{"compound": "Al2W2O7", "space_group": "C2/m", "method": "DFT (PBEsol)", "lowest optical phonon at the zone centre (negative if imaginary) [cm⁻¹]": -177.8}
{"compound": "pseudobrookite-type aluminum titanate", "system": "-1% uniaxial strain along [001]", "method": "DFT (PBEsol)", "lowest optical phonon at the zone centre (negative if imaginary) [cm⁻¹]": 176.2, "mean electronic relative permittivity": 4.154, "long-wavelength refractive index (mean over directions)": 2.038, "experimental value": "unstrained Al2TiO5 (orthorhombic, Cmcm): refractive index = 1.98 (at 589 nm, least principal value)"}